BaAgScS3 (barium silver scandium sulfide) [Pnma, orthorhombic] by DFT-r2SCAN => conduction-band effective mass 0.94 m_0
RbNa2Np2O7 (rubidium sodium neptunium oxide) [I4/mmm, tetragonal] by DFT-r2SCAN => conduction-band effective mass 2.80 m_0
PbUO4 (lead uranium oxide) [Pbcm, orthorhombic] by DFT-r2SCAN => conduction-band effective mass 34.00 m_0
Tl2SeO4 [P212121] by DFT-r2SCAN => conduction-band effective mass 0.91 m_0
Au3PoO6 [C2/m, monoclinic] by DFT-r2SCAN => conduction-band effective mass 0.60 m_0
In2Al3As4P [R3m, rhombohedral] by DFT-PBEsol => conduction-band effective mass 0.07 m_0
AgUI6 (silver uranium iodide) [P-31m, trigonal] by r2SCAN+rVV10 => conduction-band effective mass 3.60 m_0
SrRuO3 (strontium ruthenium oxide) [Cm, monoclinic] by DFT-r2SCAN => conduction-band effective mass 10.00 m_0
C6H3Ag2ClO4S [P21/c, monoclinic] by r2SCAN+rVV10 => conduction-band effective mass 1.60 m_0
FeInF6 (iron indium fluoride) [R-3, rhombohedral] by DFT-r2SCAN (remark: not the ground state) => conduction-band effective mass 4.49 m_0
KLaMnTe3 (potassium lanthanum manganese telluride) [Cmcm, orthorhombic] by r2SCAN+rVV10 => conduction-band effective mass 3.10 m_0
TlInCr2O8·2H2O [C2/m, monoclinic] by DFT-r2SCAN => conduction-band effective mass 7.50 m_0
SrZrSbAsO8 [Cm] by DFT-r2SCAN => conduction-band effective mass 0.64 m_0
CaAg2S2 (calcium silver sulfide) [P-3m1, trigonal] by DFT-r2SCAN => conduction-band effective mass 0.22 m_0
rhombohedral KNbO3, -1.5% equibiaxial strain in (11-20) by r2SCAN+D3(BJ) => conduction-band effective mass 0.52 m_0
LaFI2 [P63/mmc, hexagonal] by OFR2 => conduction-band effective mass 1.40 m_0
CuZrF6 (copper zirconium fluoride) [C2/m, monoclinic] by DFT-r2SCAN => conduction-band effective mass 37.00 m_0
RbCdCl2F [P4/mmm, tetragonal] by r2SCAN+rVV10 => conduction-band effective mass 0.34 m_0
ZnV3(P2O7)2 [P21/c] by r2SCAN+U => conduction-band effective mass 0.73 m_0
K2Cu3PdF12 (potassium copper palladium fluoride) [C2, monoclinic] by DFT-r2SCAN => conduction-band effective mass 8.80 m_0
Tl2BiScTe4 (thallium bismuth scandium telluride) [P2/m, monoclinic] by r2SCAN+rVV10 => conduction-band effective mass 0.30 m_0
SrMg2AsP [P3m1, trigonal], superlattice with a 1 + 1 repeat by GLLB-SC => conduction-band effective mass 0.41 m_0
MgIrF6 (magnesium iridium fluoride) [R-3, rhombohedral] by DFT-r2SCAN => conduction-band effective mass 15.00 m_0
ScSiSe3 [R-3, rhombohedral], two-dimensional (2D) nanosheet, N = 2 layers by r2SCAN+D3(BJ) => conduction-band effective mass 0.61 m_0